1. K4PbO4 in P-1: r2SCAN meta-GGA bulk modulus divided by modulus of rigidity 2.54, longitudinal sound velocity 3.78 km s⁻¹, transverse acoustic velocity 1.92 km s⁻¹, average speed of sound 2.15 km s⁻¹, θD 233 K, minimum phonon thermal conductivity 0.56 W m⁻¹ K⁻¹
2. sodium aluminum hydroxycarbonate in Imma: r2SCAN meta-GGA bulk modulus divided by modulus of rigidity 2.51, longitudinal sound velocity 6.17 km s⁻¹, transverse acoustic velocity 3.15 km s⁻¹, average speed of sound 3.53 km s⁻¹, θD 492 K, minimum phonon thermal conductivity 1.5 W m⁻¹ K⁻¹